First-principles data

| Formula | Space group | Case | Theory | Remark | Result |
|---|---|---|---|---|---|
| (1 0 1) SmCuSb₂ surface | P4/nmm | - | DFT (PBEsol) | - | work function Φ 4.45 eV |
| Mg₃Au₆In | P2₁/m | neutral Mg monovacancy (VMg), Mg-rich | DFT (PBEsol) | - | E_f 1.23 eV |
| Li₂FeTeO₆ | P1 | - | HSE06 hybrid DFT | - | calculated energy band gap 1.47 eV |
| La₃AgZn | Cmcm | - | r2SCAN meta-GGA | - | modulus of elasticity in shear 20.3 GPa; Young modulus 51.4 GPa; Poisson's ratio 0.27; crystal density 6.65 g/cm³; inverse volume compressibility 36.6 GPa; universal anisotropy index A^U 0.61 |
| La₂MnTiO₆ | P2₁/c | - | r2SCAN+U | - | magnetization M 0.00 μB per atom |
| Sc3BC3 | - | (110) film, about 12 Å thick (on the ordered crystal's own axes), with Hf for the outermost Sc | DFT (PBEsol) | - | work function Φ 3.73 eV |
| PdPt7Si2 | I4/mmm | - | r2SCAN meta-GGA | - | worst-axis ρ0λ 20.4 ×10⁻¹⁶ Ω m² |
| TiMnFeBe | F4̄3m | - | r2SCAN meta-GGA | - | site magnetic moment (max.) 2.91 μ_B; magnetisation μ0M 0.75 T; absolute DOS spin polarization at EF 75 %; energetic preference for ferromagnetism over the lowest-lying alternative ordering 114 meV per magnetic atom |
| Ti₅In₂N₃ | R3̄m | - | r2SCAN meta-GGA | - | calculated energy band gap 0.00 eV |
| Tl3AsSe3 | R3m | - | r2SCAN+rVV10 | - | 4p-projected electron count per Se site in the occupied bands 4.4; normalized first moment of the occupied Se 4p projected density of states about the VBM -2.13 eV |
| C₄H₇ONICl | P1̄ | - | r2SCAN+rVV10 | - | ΔE(VB1–VB2) 0.04 eV |
| NbW₃S₃Se₅ | P3m1 | at 3 GPa | r2SCAN+D3(BJ) | - | calculated energy band gap 0.00 eV |
| RbFeO₆I | P312 | at 10 GPa | DFT (PBEsol) | - | average volume per atom 13.5 Å^3/atom |
| amorphous Hf0.8Al0.2O1.9 on Si3Ge | - | - | r2SCAN meta-GGA | a learned potential made the glass; this method failed its lab check | gate dielectric density 7.823 g/cm³; insulator ε∞ 3.777 |
| ZrTa₂B₄ | Immm | - | r2SCAN meta-GGA | - | elastic tensor component C44 257 GPa; elastic tensor component C55 220 GPa; elastic tensor component C66 274 GPa |
| C32H26N2O2S4 | P-1 | - | r2SCAN+rVV10 | - | electron effective mass 7.00 m0 |
| interface between K (110) and BaO-terminated BaTiO₃ (001) | - | - | r2SCAN+rVV10 | this method failed a lab check: a work of adhesion's change between two substrates | interfacial work of separation 0.230 J/m2; work of adhesion (capped at twice the metal surface energy) 0.227 J/m2; angle of contact 44.7 deg |
| SrTcO₃ | Pnma | - | HSE06 hybrid DFT | - | calculated energy band gap 2.68 eV |
| ordered Ba₀.₇₅Ca₀.₂₅Au | P4/mmm | - | r2SCAN meta-GGA | - | mean Bader charge on barium atoms 1.22 e; mean Bader charge on calcium atoms 1.41 e; mean Bader charge on gold atoms -1.26 e |
| Cs3Al2As3 | P21/m | - | r2SCAN+rVV10 | - | formation energy per atom -0.76 eV per atom |
| SrHfO3 | Pnma | - | r2SCAN meta-GGA | - | electronic part of the relative permittivity (εel) 4.08; ε0 − ε∞ 25.4; real part of the refractive index 2.02; optical anisotropy Δn 0.009; reflectivity below the band gap 0.114; electronic polarizability αe 8.26 Å³ per formula unit |
| ZnInAlTe₄ | I4̄ | - | an optimally tuned hybrid (PBE-based, with a spin-orbit correction) | - | calculated Eg^dir − Eg (optimally tuned hybrid) 0.06 eV |
| NaPO₃ | P1̄ | C atom occupying an O lattice site (CO), site 2i at 0.13 0.91 0.24 | r2SCAN with HSE06 band edges | - | E_ZPL (hole capture, initial charge -1) 3.77 eV; Franck–Condon relaxation energy on hole trapping by the -1 charge state 1.30 eV; mean phonon energy Eph for capture of a hole by the -1 charge state 84 meV; lower limit on the Huang–Rhys factor for hole capture by a center of charge -1 15.4; emission maximum assuming radiative hole capture by a center of charge -1 2.47 eV |
| C4H5N9Zn | P21/c | H vacancy, site 4e at 0.15 0.63 0.75 | r2SCAN+rVV10 with HSE06 band edges | - | E_ZPL (electron capture, initial charge +1) 3.59 eV; Franck–Condon shift for electron capture at charge +1 0.98 eV; average phonon energy ⟨ħω⟩ for electron trapping at a defect of charge +1 136 meV; classical activation energy for non-radiative electron capture by a centre of charge +1 1.72 eV; luminescence band maximum for radiative capture of an electron by the defect with charge +1 2.60 eV; emission bandwidth at 300 K for electron capture by a center of charge +1 0.87 eV |
| FeCo4Zn5 | P4/mmm | - | SevenNet-l3i5 (machine-learned potential) | doubtful: it relaxed to a cell whose proportions differ from the given one's by over 8% | average volume per atom 12.3 Å^3/atom |
| Ag2Pd3Zn | P4/mmm | - | r2SCAN meta-GGA | - | average volume per atom 15.3 Å^3/atom |
| C₂₀H₂₂Mo₂N₂O₈ | P1̄ | - | r2SCAN+rVV10 | - | bulk elastic modulus 14 GPa |
| Y₂AgZn₃Al₄ | P4̄m2 | - | r2SCAN meta-GGA | - | L* (CIELAB colour) 79; CIELAB a* -1; b* (CIELAB color) 0.00; C*ab 1 |
| Al2WO6 | P-31m | electrons | HSE06 with spin–orbit coupling | - | Seebeck coefficient (1e+18 cm⁻³ doping, 600 K) -806 uV/K; Seebeck coefficient (1e+19 cm⁻³ doping, 600 K) -607 uV/K; Seebeck coefficient (1e+20 cm⁻³ doping, 600 K) -409 uV/K; Seebeck coefficient (1e+21 cm⁻³ doping, 600 K) -215 uV/K |
| Au2S3 | Fdd2 | start: r²SCAN | GW (G0W0@r2SCAN) | - | calculated energy band gap 2.04 eV |
| C₂₁H₁₄N₂O₃ | P1̄ | - | r2SCAN+rVV10 | - | formation energy per atom -0.10 eV per atom |
| Na2PbNp3S8 | R3m | - | r2SCAN+rVV10 | - | mean Bader charge on sodium atoms 0.86 e; mean Bader charge on lead atoms 1.12 e; mean Bader charge on neptunium atoms 2.06 e; mean Bader charge on sulfur atoms -1.13 e |